Within r2SCAN, Ru4Ge3 (I-43d) is found to have a unit cell volume of 406.8 Å³ and a number of atoms in the cell of 28.

Cu8Bi (P21/c) was studied in r2SCAN, where its unit cell volume equals 1020 Å³ and its number of formula units Z equals 8.

Within rev-vdW-DF2, paraelectric LiNbO3 (R-3c) is found to have a unit cell volume (hexagonal axes, 30 atoms) of 326.9 Å³.

Within rev-vdW-DF2, TaS2 (Pa-3) is found to have a unit cell volume (Z = 4) of 222.1 Å³ and a volume per atom of 18.51 Å³.